First-principles data

With r2SCAN+U, we obtain for tetragonal CrAlMgO<sub>4</sub> (No. 91) a mass density of 4.01 g/cm3 and an energy relative to the most stable decomposition products of -3 meV/atom. With PBEsol with the coupling to phonons, we obtain for B2 AlOs a Sommerfeld coefficient of 4.33 mJ/(mol K²). With r²SCAN, we obtain for hexagonal Sn<sub>2</sub>K (No. 194) a mass density of 4.92 g/cm3, an energy relative to the most stable decomposition products of 49 meV/atom, a cohesive energy (E<sub>coh</sub>) of 2.67 eV atom⁻¹ and a density of states at the Fermi level of 0.39 per eV per atom. Calculations on calcite CaCO3 (R-3c) (at 20 GPa) with DFT-LDA yield a reciprocal of the direction-averaged inverse hole effective mass of 2.220 mₑ. Calculations on hexagonal Co<sub>6</sub>WNb (No. 187) with GGA-PBEsol yield a min. optical phonon freq. at Γ (imag. as negative) of 123.5 cm^-1, an ab-plane electron-phonon resistivity at 300 K of 17.21 uOhm cm, a phonon-limited resistivity along the c axis at 300 K of 10.99 uOhm cm, an EPC constant λ of 0.213 and an electron mean free path λ (300 K) of 8.422 nm. With GGA-PBEsol, we obtain for orthorhombic InS<sub>2</sub>H (No. 31) a maximum thickness-shear mode (TSM) coupling k² of 24.6 %, a maximum e<sub>31</sub>,f of 1.82 C m⁻² and a (e<sub>31</sub>,f²/ε)_max of 15.5 GPa. With HSE, we obtain for monoclinic MgS<sub>2</sub>C<sub>2</sub>N<sub>2</sub> (No. 12) a computed bandgap of 5.1 eV. Calculations on orthorhombic Cu<sub>2</sub>PbBaS<sub>4</sub> (No. 40) with r²SCAN yield a magnetization M of 0.0 μ_B/atom. With r²SCAN, we obtain for hexagonal Pt<sub>2</sub>Sr<sub>2</sub>SiP (No. 187) an atomic volume of 23 Å³ per atom. Calculations on hexagonal BiK<sub>3</sub> (No. 194) with r2SCAN+rVV10 yield a K<sub>0</sub> of 13 GPa. Calculations on rhombohedral Sb<sub>4</sub>C<sub>3</sub> (No. 166) with GGA-PBEsol yield a formation enthalpy of 1.2 eV atom⁻¹. Calculations on trigonal Ti<sub>2</sub>Ni (No. 164) with MACE-MPA-0 (machine-learned potential) yield a min. optical phonon freq. at Γ (imag. as negative) of 50.78 cm^-1. With GGA-PBE, we obtain for Ca2NdPbN (P4/mmm) a mass density of 6.07 g/cm3 and a density of states at the Fermi level of 0.05 per eV per atom. With r²SCAN, we obtain for rhombohedral La<sub>7</sub>Li<sub>4</sub>Sb<sub>5</sub>O<sub>24</sub> (No. 146) a formation enthalpy of -2.7 eV atom⁻¹. With r²SCAN, we obtain for LiCaH3 (Pm-3m) a mass density of 1.77 g/cm3, an energy relative to the most stable decomposition products of 30 meV/atom and a cohesive energy (E<sub>coh</sub>) of 2.69 eV atom⁻¹. Calculations on TiP-type ZrAs (P63/mmc) with r²SCAN yield a cell length a of 3.831 angstrom, a cell parameter along the c axis of 12.90 angstrom, a mass density of 6.734 g/cm3, an average nearest-neighbor distance ⟨d<sub>NN</sub>⟩ of 2.707 angstrom, a shortest center-to-vertex distance in the As coordination polyhedron of 2.675 angstrom and a longest As–neighbour distance in the first coordination sphere of 2.801 angstrom. When it is measured, a = 3.804, c = 12.867 Å (α, TiAs type, 298 K).